Si2Te2SeS (C2) by r²SCAN+rVV10 -> cell volume 696.7 Å³, number of formula units Z 4
NdIrAuSi3 (P-6m2) by PBE -> unit-cell volume 105.3 Å³, number of formula units Z 1, volume per atom 17.55 Å³
TiVO3 (R3c) by LDA (remark: not the ground state) -> unit-cell volume (hexagonal axes, Z = 6) 285.9 Å³
tetragonal AlFeNi6 (P4/mmm, tetragonal) by SevenNet-0 (machine-learned potential) -> volume of the conventional unit cell (Z = 1) 88.77 Å³